{"compound": "SrGaSi", "space_group": "P-6m2", "method": "r²SCAN", "formation energy [eV per atom]": -0.55}
{"compound": "Nb2WSe6", "space_group": "C2/m", "method": "rVV10", "formation energy [eV per atom]": -0.62}
{"compound": "ordered W0.75Mo0.25", "space_group": "R-3m", "method": "r²SCAN", "formation energy [eV per atom]": 0.00}
{"compound": "Tl2PtBr4Cl2", "space_group": "C2/m", "method": "r²SCAN+rVV10", "formation energy [eV per atom]": -0.81}
{"compound": "BeZn3S4", "space_group": "R3m", "method": "PET-OMat-S (machine-learned potential)", "formation energy [eV per atom]": -0.85}
{"compound": "Lu2Sn2O7", "space_group": "Fd-3m", "method": "r²SCAN", "formation energy [eV per atom]": -2.79}
{"compound": "monazite-type CaSeO4", "space_group": "P21/c", "method": "r²SCAN+D3(BJ)", "formation energy [eV per atom]": -1.85, "measured": "CaSeO4 (phase not stated): formation enthalpy -1112.1 kJ/mol (powder, 298 K, solution calorimetry)"}
{"compound": "La4Pd2Zn2BC", "space_group": "I4/mmm", "method": "AM05", "formation energy [eV per atom]": -0.23}
{"compound": "Y4Au3Ge", "space_group": "Amm2", "method": "r²SCAN", "formation energy [eV per atom]": -0.95}
{"compound": "MgAu5", "space_group": "P-62m", "method": "OFR2", "formation energy [eV per atom]": -0.25}
{"compound": "Nb6Pt3CuNi2", "space_group": "C2/m", "method": "PET-OMat-S (machine-learned potential)", "formation energy [eV per atom]": -0.36}
{"compound": "Ca4HfC9", "space_group": "Im-3m", "method": "r²SCAN", "formation energy [eV per atom]": -0.29}
{"compound": "BaSrMgS2Br2", "space_group": "Cmcm", "method": "PET-MAD-S 1.6 (machine-learned potential)", "formation energy [eV per atom]": -2.27}
{"compound": "Co2O(PO4)", "space_group": "I41/amd", "method": "r²SCAN+U", "formation energy [eV per atom]": -1.81}
{"compound": "Ta3B2", "space_group": "Cmmm", "method": "r²SCAN", "formation energy [eV per atom]": -0.71}
{"compound": "Ag2In2TeS3", "space_group": "C2", "method": "r²SCAN", "formation energy [eV per atom]": -0.52}
{"compound": "Zr3W", "space_group": "Immm", "method": "RPA@r²SCAN", "formation energy [eV per atom]": 0.14}
{"compound": "YAl5B2N8", "space_group": "P3m1", "method": "HSE06", "formation energy [eV per atom]": -1.08}
{"compound": "CuHg2GaS4", "space_group": "I-4", "method": "r²SCAN+D3(BJ)-ATM", "formation energy [eV per atom]": -0.52}
{"compound": "Li4HfGeO6", "space_group": "C2", "method": "r²SCAN", "formation energy [eV per atom]": -2.52}
{"compound": "Y2CoIrZn", "space_group": "Imm2", "method": "r²SCAN", "formation energy [eV per atom]": -0.53}
{"compound": "Rb2NaP", "space_group": "P63/mmc", "method": "r²SCAN+rVV10", "formation energy [eV per atom]": -0.37}
{"compound": "YAgTe2", "space_group": "R3m", "method": "HSE06", "formation energy [eV per atom]": -1.13}
{"compound": "Li3AsSe4", "space_group": "P-43m", "method": "SevenNet-0 (machine-learned potential)", "formation energy [eV per atom]": -0.71}
{"compound": "La2Co2In", "space_group": "Pbam", "method": "r²SCAN", "formation energy [eV per atom]": -0.20}
{"compound": "La6Pt13Zn4", "space_group": "Im-3m", "method": "r²SCAN", "formation energy [eV per atom]": -1.07}
{"compound": "PdPtSb2Se2", "space_group": "P21", "method": "r²SCAN+rVV10", "formation energy [eV per atom]": -0.45}
{"compound": "MgTaRu2", "space_group": "Fm-3m", "method": "r²SCAN", "formation energy [eV per atom]": -0.39}
{"compound": "ScIrB4", "space_group": "Pbam", "method": "r²SCAN", "formation energy [eV per atom]": -0.63}
{"compound": "Rb2AmO4", "space_group": "I4/mmm", "method": "r²SCAN", "formation energy [eV per atom]": -2.12}
{"compound": "Rb2K5O2I3", "space_group": "I4/mmm", "method": "r²SCAN+rVV10", "formation energy [eV per atom]": -1.49}
{"compound": "antigorite (Mg48Si34O85(OH)62)", "method": "r²SCAN+rVV10", "formation energy [eV per atom]": -2.49, "measured": "formation enthalpy -70905 kJ/mol (antigorite, 298 K, natural sample B, slight iron content, drop solution calorimetry)"}